First-principles data

DFT (r2SCAN) predicts that a random solid solution of Gd0.125Bi0.875VO4 (I4_1/amd) has a mixing energy of 0.5 meV/atom, a density of 6.17 g/cm³ and a volume above Vegard's law of 0.0 %.
r²SCAN, of the electrons alone, at long wavelengths gives GeSiSe3 (P2_1/c) a birefringence of 0.379 and a refractive index of 2.833.
DFT (r2SCAN) predicts that Mo3ThRb2O12 (C2/c) has an electron density of states mass of 7.2 m_e, an effective density of conduction states at 300 K of 4.9e+20 per cm³, a distance to the next conduction band of 0.02 eV, a hole mass of 9.2 m_e, a hole density of states mass of 11 m_e and an effective density of valence states at 300 K of 9.2e+20 per cm³.
DFT (r2SCAN) predicts that BaLiB3S6 (Cc) has a nearest neighbours (B–S) of 1.78 Å, a nearest neighbours (Li–S) of 2.46 Å and a nearest neighbours (Ba–S) of 3.19 Å.